Calculations on CrWV2 (Immm, No. 71) with r2SCAN, intrinsic part, bands filled at 300 K yield a r²SCAN intrinsic SHC for a spin current polarized along its flow direction of 130 ħ/e S/cm and a σSH (r2SCAN) of -210 ħ/e S/cm.